{"compound": "Ta6AgAu3", "space_group": "Amm2", "method": "DFT (PBEsol)", "cell volume V [Å³]": 344.0, "number of atoms in the cell": 20}
{"compound": "HfV2In4", "space_group": "I4/mmm", "method": "MS-PBEl", "conventional cell volume [Å³]": 269.2, "number of formula units Z": 2}
{"compound": "monoclinic AgAuCl4 (silver tetrachloroaurate)", "space_group": "P2_1/c, #14", "method": "r2SCAN meta-GGA", "cell volume [Å³]": 295.1, "number of formula units Z": 2, "volume per atom [Å³]": 24.59}
{"compound": "orthorhombic CaZn2GaAl", "space_group": "Imm2, #44", "method": "r2SCAN meta-GGA", "unit cell volume (10 atoms) [Å³]": 188.4}
{"compound": "tetragonal CuZn2GaTe4", "space_group": "I-42m, #121", "method": "HSE06 hybrid DFT", "unit cell volume (Z = 2) [Å³]": 453.3}
{"compound": "Y5Mo2S12", "space_group": "C2/m", "method": "DFT (PBEsol)", "conventional cell volume (Z = 2) [Å³]": 835.9}
{"compound": "silver indium telluride chalcopyrite", "method": "vdW-DF-C09", "cell volume V (16 atoms) [Å³]": 542.1}
{"compound": "orthorhombic Cs2CdS2", "space_group": "Ibam, #72", "method": "HSE06 hybrid DFT", "unit cell volume [Å³]": 710.0, "number of formula units Z": 4}
{"compound": "tetragonal LaAg3Ga", "space_group": "I4mm, #107", "method": "MS1", "unit cell volume (10 atoms) [Å³]": 214.9, "volume per atom [Å³]": 21.49}
{"compound": "γ-caesium lead iodide", "method": "DFT (PBEsol)", "conventional cell volume (20 atoms) [Å³]": 875.0, "volume per atom [Å³]": 43.75}
{"compound": "tetragonal ScIr2Ga7", "space_group": "I4/mmm, #139", "method": "r2SCAN meta-GGA", "unit-cell volume [Å³]": 340.6, "number of formula units Z": 2}
{"compound": "Yb2NiOs3", "space_group": "R-3m", "method": "r2SCAN meta-GGA", "unit cell volume (hexagonal axes, 18 atoms) [Å³]": 302.6, "volume per atom [Å³]": 16.81}
{"compound": "orthorhombic HfPtGe", "space_group": "Pnma, #62", "method": "r2SCAN+SOC", "volume of the conventional unit cell (Z = 4) [Å³]": 200.9}
{"compound": "orthorhombic CaNiMnO4", "space_group": "Pmc2_1, #26", "method": "r2SCAN+U", "cell volume V [Å³]": 283.1, "number of atoms in the cell": 28}
{"compound": "monoclinic KErBr4", "space_group": "P2/c, #13", "method": "r2SCAN meta-GGA", "unit cell volume (Z = 2) [Å³]": 444.6}
{"compound": "Ba5PbSr2Ta4O18", "space_group": "P-6", "method": "HSE06 hybrid DFT", "unit cell volume (30 atoms) [Å³]": 493.4}